Calculated properties

half-Heusler HfNiSn, P = 8 GPa | GW (G₀W₀@PBE) | calculated bandgap energy 0.97 eV [measured: HfNiSn (half-Heusler, F-43m): band gap 0.22 eV (approximate, undoped)]